Computed values

Compound	Space group	Case	Theory	Remark	Result
LaGa$_{3}$Al$_{4}$O$_{12}$	Cm, #8	-	rMS-RPBEl	-	average electron effective mass 0.39 m₀
Ca$_{2}$IrAl$_{3}$	P6$_{3}$/mmc, #194	-	DFT (r2SCAN)	-	mean Bader effective charge Q$_{B}$ of Ca 1.30 e; mean Bader effective charge Q$_{B}$ of Ir -4.01 e; mean Bader effective charge Q$_{B}$ of Al 0.47 e
Sr$_{3}$Bi$_{2}$	R$\bar{3}$, #148	electron transport	r2SCAN with spin–orbit coupling	The undoped crystal's own electrons and holes change the coefficient by 10 μV/K or more up to 10¹⁸ per cm³ at 300 K, up to 10¹⁹ at 600 K and up to 10²⁰ at 900 K, and the second set's often at heavier doping and lower temperature too. Those values, of which some even have their sign reversed, hang on the gap, and on giving electrons and holes the same relaxation time. r2SCAN usually makes a gap too narrow. HSE06 gives these bands a gap of 0.25 eV	thermoelectric power at 900 K and a carrier density of 1e+18 cm⁻³ 95 uV/K; thermoelectric power at 900 K and a carrier density of 1e+19 cm⁻³ 49 uV/K; thermoelectric power at 900 K and a carrier density of 1e+20 cm⁻³ -152 uV/K; thermoelectric power at 900 K and a carrier density of 1e+21 cm⁻³ -80 uV/K
Ba3SrTa2O9	P-3m1	-1% biaxial strain in the (0001) plane	DFT (r2SCAN)	-	softest optical mode frequency at q = 0 (negative if unstable) -86.54 cm-1; ⟨ε$_{∞}$⟩ 4.086; polarization-averaged long-wavelength refractive index 2.021; birefringence Δn (n$_{e}$ − n$_{o}$) -0.056
Ba$_{2}$YInTe$_{5}$	Cmc2$_{1}$, #36	-	DFT (PBEsol)	-	ΔE$_{f}$ -1.31 eV atom⁻¹
ordered PtGeTe$_{0.5}$S$_{0.5}$	P2$_{1}$, #4	at 5 GPa	DFT (PBEsol)	without LO-TO splitting	highest Γ-point phonon frequency 311 cm-1
Rb3KF4	Pm-3m	-	hybrid DFT (HSE06)	-	computed band gap 7.66 eV
CoIr$_{5}$Al$_{6}$	Cmmm, #65	-	DFT (r2SCAN)	-	elastic constant C$_{11}$ 417 GPa; elastic constant C$_{12}$ 126 GPa; elastic constant C$_{13}$ 158 GPa; elastic constant C$_{22}$ 417 GPa; elastic constant C$_{23}$ 157 GPa; elastic constant C$_{33}$ 400 GPa
LaTaO$_{4}$	P2/c, #13	-	DFT (r2SCAN)	-	E$_{ST}$ (electron) 0.48 eV; self-trapped electron level depth 1.37 eV; energy level below the CBM of an electron self-trapped on Ta 1.37 eV
ZnLaYAl	F-43m	-	DFT (PBEsol)	-	near-Fermi-level density of states (DOS, window half-width ≈ 0.2 eV) 0.875 states/eV per atom; average Fermi velocity 2.759 10⁵ m/s; modulus of rigidity (Hill average) 33.67 GPa; modulus of elasticity (Hill average) 84.78 GPa; elastic stiffness c11 83.65 GPa; elastic stiffness c12 46.12 GPa
CuZn2AlS4	I-42m	N on S's site	r2SCAN with HSE06 band edges	further charges may be stable	E$_{ZPL}$ (electron capture, initial charge 0) 2.26 eV; Franck-Condon shift d$_{FC}$ for capture of an electron by a center of charge 0 0.25 eV; average phonon energy ⟨ħω⟩ for electron trapping at a defect of charge 0 44 meV; lower limit on the Huang–Rhys factor for electron capture by a center of charge 0 5.6; classical electron capture barrier ΔE$_{b}$ (initial charge 0) 4.06 eV; luminescence band maximum for radiative capture of an electron by the defect with charge 0 2.02 eV
ordered Mg$_{1.5}$Cd$_{0.5}$SnO$_{3}$	P4mm, #99	-	hybrid DFT (HSE06)	-	computed smallest valence-to-conduction band gap at the same k-point 2.151 eV